| formula | space group | theory | result |
|---|---|---|---|
| pectolite (Ca2HNaO9Si3) | - | r2SCAN | single-crystal elastic constant C24 -1.4 GPa; single-crystal elastic constant C25 -4.3 GPa; single-crystal elastic constant C26 0.4 GPa; single-crystal elastic constant C34 -1.2 GPa; single-crystal elastic constant C35 -2.8 GPa; single-crystal elastic constant C36 -0.4 GPa |
| SrRuO3 | P21/m | r2SCAN | single-crystal elastic constant C46 6.6 GPa |
| Cu2FeSnS4 (copper iron tin sulphide) | P-42m | r2SCAN | single-crystal elastic constant C11 103 GPa; single-crystal elastic constant C12 68.1 GPa; single-crystal elastic constant C13 62.9 GPa; single-crystal elastic constant C33 98.3 GPa; single-crystal elastic constant C44 40.1 GPa; single-crystal elastic constant C66 46.0 GPa |
| Sc5Se5Te | C2/m | r2SCAN | single-crystal elastic constant C11 131 GPa; single-crystal elastic constant C12 24.1 GPa; single-crystal elastic constant C13 41.8 GPa; single-crystal elastic constant C22 171 GPa; single-crystal elastic constant C23 25.9 GPa; single-crystal elastic constant C33 137 GPa |
| AgO8ScTe2 | Cmmm | r2SCAN | single-crystal elastic constant C11 404 GPa; single-crystal elastic constant C12 44.4 GPa; single-crystal elastic constant C13 130 GPa; single-crystal elastic constant C22 181 GPa; single-crystal elastic constant C23 86.2 GPa; single-crystal elastic constant C33 333 GPa |
| RhY2Zn2 | C2/c | r2SCAN | single-crystal elastic constant C11 111 GPa; single-crystal elastic constant C12 57.9 GPa; single-crystal elastic constant C13 63.6 GPa; single-crystal elastic constant C22 109 GPa; single-crystal elastic constant C23 79.5 GPa; single-crystal elastic constant C33 107 GPa |
| A-site-ordered perovskite Cu3GdMn4O12 | - | r²SCAN+U | single-crystal elastic constant C11 353 GPa; single-crystal elastic constant C12 151 GPa; single-crystal elastic constant C44 112 GPa |
| KSH (potassium sulfhydrate) | P2_1/m | r2SCAN | single-crystal elastic constant C11 22.8 GPa; single-crystal elastic constant C12 17.8 GPa; single-crystal elastic constant C13 5.3 GPa; single-crystal elastic constant C22 28.6 GPa; single-crystal elastic constant C23 7.1 GPa; single-crystal elastic constant C33 36.3 GPa |
| Mg2TaAl5 | I4/mmm | r2SCAN | single-crystal elastic constant C11 162 GPa; single-crystal elastic constant C12 80.2 GPa; single-crystal elastic constant C13 44.3 GPa; single-crystal elastic constant C33 166 GPa; single-crystal elastic constant C44 29.7 GPa; single-crystal elastic constant C66 95.6 GPa |
| Au2PtZn3 | P4/mmm | r2SCAN | single-crystal elastic constant C11 156 GPa; single-crystal elastic constant C12 154 GPa; single-crystal elastic constant C13 144 GPa; single-crystal elastic constant C33 159 GPa; single-crystal elastic constant C44 52.2 GPa; single-crystal elastic constant C66 44.8 GPa |
| C9H9CuNO2S | P-1 | r²SCAN+rVV10 | single-crystal elastic constant C11 21.1 GPa; single-crystal elastic constant C12 11.2 GPa; single-crystal elastic constant C13 10.9 GPa; single-crystal elastic constant C22 17.3 GPa; single-crystal elastic constant C23 8.0 GPa; single-crystal elastic constant C33 29.5 GPa |
| Rh5Sc6Zn | Immm | r2SCAN | single-crystal elastic constant C11 204 GPa; single-crystal elastic constant C12 106 GPa; single-crystal elastic constant C13 93.7 GPa; single-crystal elastic constant C22 202 GPa; single-crystal elastic constant C23 102 GPa; single-crystal elastic constant C33 208 GPa |
| AgGa6Sn | P-1 | r2SCAN | single-crystal elastic constant C45 -6.4 GPa; single-crystal elastic constant C46 9.6 GPa; single-crystal elastic constant C56 1.8 GPa |
| Mg3Pd4Sn | I4/mmm | r2SCAN | single-crystal elastic constant C11 185 GPa; single-crystal elastic constant C12 49.8 GPa; single-crystal elastic constant C13 104 GPa; single-crystal elastic constant C33 132 GPa; single-crystal elastic constant C44 66.1 GPa; single-crystal elastic constant C66 11.0 GPa |
| Ba2IrN2Rh | Pmmm | r2SCAN | single-crystal elastic constant C11 333 GPa; single-crystal elastic constant C12 40.8 GPa; single-crystal elastic constant C13 50.7 GPa; single-crystal elastic constant C22 258 GPa; single-crystal elastic constant C23 52.5 GPa; single-crystal elastic constant C33 132 GPa |
| Ga3Ge2PdSc3 | P-62m | r2SCAN | single-crystal elastic constant C11 138 GPa; single-crystal elastic constant C12 92.7 GPa; single-crystal elastic constant C13 69.1 GPa; single-crystal elastic constant C33 184 GPa; single-crystal elastic constant C44 75.1 GPa |
| LiO6ScSi2 pyroxene | C2/c | r2SCAN | single-crystal elastic constant C11 149 GPa; single-crystal elastic constant C12 86.7 GPa; single-crystal elastic constant C13 55.2 GPa; single-crystal elastic constant C22 169 GPa; single-crystal elastic constant C23 77.0 GPa; single-crystal elastic constant C33 288 GPa |
| AlSb2Te2BrCl4 | C2/c | r²SCAN+rVV10 | single-crystal elastic constant C46 -0.9 GPa |
| AlPSe4 | C2/c | r²SCAN+rVV10 | single-crystal elastic constant C46 -0.5 GPa |
| Ag2La2Mg3 | C2/m | r2SCAN | single-crystal elastic constant C44 32.2 GPa; single-crystal elastic constant C55 15.8 GPa; single-crystal elastic constant C66 24.4 GPa; single-crystal elastic constant C15 3.3 GPa; single-crystal elastic constant C25 -1.2 GPa; single-crystal elastic constant C35 0.1 GPa |
| RhZr | Pnma | r2SCAN | single-crystal elastic constant C44 52.3 GPa; single-crystal elastic constant C55 53.0 GPa; single-crystal elastic constant C66 66.3 GPa |
| Bi4PtRh3 | P2/m | r2SCAN | single-crystal elastic constant C44 29.8 GPa; single-crystal elastic constant C55 48.4 GPa; single-crystal elastic constant C66 49.3 GPa; single-crystal elastic constant C15 -0.1 GPa; single-crystal elastic constant C25 -1.6 GPa; single-crystal elastic constant C35 1.8 GPa |
| Al2Pd3Pt4 | C2/m | r2SCAN | single-crystal elastic constant C11 298 GPa; single-crystal elastic constant C12 198 GPa; single-crystal elastic constant C13 158 GPa; single-crystal elastic constant C22 246 GPa; single-crystal elastic constant C23 198 GPa; single-crystal elastic constant C33 305 GPa |
| Y3Pd2Zn3 | P-62m | r2SCAN | single-crystal elastic constant C11 100 GPa; single-crystal elastic constant C12 64.4 GPa; single-crystal elastic constant C13 63.6 GPa; single-crystal elastic constant C33 110 GPa; single-crystal elastic constant C44 31.7 GPa |